crystal  space group  functional  energy above hull [meV/atom]  cohesive energy [eV/atom]  states at Fermi level [per eV per atom]  unenhanced Sommerfeld coefficient [mJ/(mol K²)]  density [g/cm³]  formation energy with spin-orbit coupling [eV/atom]
La2CuAu  P21/m  r2SCAN  18  4.31  0.65  6.12  8.43  -0.536